r2SCAN run on Ba4AgGe (space group C2/c) finished: local magnetic moment on Ag = 0.06 Bohr magnetons